r2SCAN meta-GGA gives MgHf3P4 [P2/c] an average QTAIM atomic volume of Mg of 5.5 Å^3, an average QTAIM atomic volume of Hf of 13.2 Å^3 and an average QTAIM atomic volume of P of 24.9 Å^3.

r2SCAN meta-GGA gives MgPt2Al2 [Pmmn] an average QTAIM atomic volume of Mg of 5.4 Å^3, an average QTAIM atomic volume of Pt of 31.4 Å^3 and an average QTAIM atomic volume of Al of 7.3 Å^3.

r2SCAN+U gives FrZnVF6 [Imma] an average QTAIM atomic volume of Fr of 41.1 Å^3, an average QTAIM atomic volume of Zn of 8.5 Å^3, an average QTAIM atomic volume of V of 7.7 Å^3 and an average QTAIM atomic volume of F of 14.4 Å^3.

r2SCAN meta-GGA predicts that Pd6AuZn [P4/mmm] has an average QTAIM atomic volume of Pd of 15.3 Å^3, an average QTAIM atomic volume of Au of 17.2 Å^3 and an average QTAIM atomic volume of Zn of 11.1 Å^3.